rhombohedral PbMnF6 [R-3m] by r2SCAN+U -> cell volume V (hexagonal axes) 571.0 Å³, number of atoms in the cell 24
tetragonal TmIr4B4 [P42/n] by r²SCAN -> unit cell volume 227.0 Å³, number of formula units Z 2